According to r2SCAN+rVV10, cubic Y4Bi3 (space group I-43d) has a bulk modulus of 64 GPa.

According to DFT (PBEsol), monoclinic Ta17Zn5 (space group P2/m) has a net magnetic moment of 0.00 μB/atom.

According to r2SCAN+rVV10 with HSE06 band edges, a Ge2Sb2Te5(0001) (P-3m1)/Te(10-10) (P3121) stack has a valence offset (film less substrate) of 0.05 eV and a conduction offset (film less substrate) of -0.03 eV.

According to DFT (r2SCAN), orthorhombic HfCuGe (space group Pnma) has a colour CIELAB (L*) of 76, a colour CIELAB (a*) of -4, a colour CIELAB (b*) of 4 and a colour CIELAB (C*) of 5.